Q: What does r2SCAN and r2SCAN+rVV10 give for SbSeS5 [P1, triclinic]?
A: The largest electro-optic tensor element rij is 15.7 pm/V, the largest EO figure of merit n³r is 228 pm/V and the maximum electro-optic figure of merit n³r/ε (ε along the field) is 26.9 pm/V.

Task: estimate the HSE06 with spin–orbit coupling result for holes in Cu2ZnSiTe3S [Cm].
Answer: peak relaxation-time-normalized power factor at room temperature with S at least 100 μV K⁻¹ in absolute value 4.1 ×10¹⁰ W/(m K² s) and peak relaxation-time-normalized power factor at 600 K with S at least 100 μV K⁻¹ in absolute value 37 ×10¹⁰ W/(m K² s)

Q: What does r2SCAN give for WC-type zirconium monosulfide [P-6m2, hexagonal]?
A: The magnetic moment per atom is 0.00 μB per atom.

Task: estimate the r2SCAN+rVV10 result for amorphous Hf58Nb20Y12La10 oxide (remark: a learned potential made the glass).
Answer: mass density (ρ) 7.603 g/cm^3, modulus of elasticity 117.154 GPa, average coordination number of the cations 6.450, mean bond length ⟨d⟩ 2.157 Å and E_form -3.577 eV per atom

Task: estimate the EAM (force field) result for L12 Pt3Pd.
Answer: longitudinal sound velocity vl (polycrystalline) 4.378 km/s, transverse acoustic velocity vT in polycrystalline form 1.825 km/s and Debye temperature from elastic constants 249.7 K

Q: What does Boltzmann equation in r2SCAN give for Ba3Ru2O10 [P-1, triclinic] (remark: without scattering by spins)?
A: The κph anisotropy ratio (max/min, 300 K, r2SCAN-BTE) is 1.35, the lowest directional κL at room temperature (r2SCAN, phonon BTE) is 1.12 W m-1 K-1 and the direction-averaged lattice contribution to the thermal conductivity at room temperature from Boltzmann transport theory at the r2SCAN level is 1.37 W m-1 K-1.

Task: estimate the r2SCAN result for Ag3SeF8 [C222] (remark: has imaginary modes; without LO-TO splitting).
Answer: maximum zone-center phonon frequency (no LO-TO splitting) 507 cm^-1

Task: estimate the r2SCAN result for the (11-2) face of Ni7Ir3 [C2/m, monoclinic].
Answer: r2SCAN-calculated energy of nondissociative adsorption of H2O -0.51 eV